TaWCSi in R3m / LDA / volume of the unit cell (hexagonal axes, 12 atoms) 157.5 Å³